We ran DFT-HSE06 on BeSeO4 (space group I-4) and found that its theoretical E_g^dir is 6.99 eV and its theoretical band gap with SOC is 6.56 eV.
We ran r2SCAN+rVV10 on RbTlCdBr6 (space group P312) and found that its theoretical E_g^dir is 2.04 eV and its theoretical band gap with SOC is 1.88 eV.